First-principles data

NbTi$_4$N$_4$ in I4/m
functional: r2SCAN
net moment per formula unit: 0.00 μB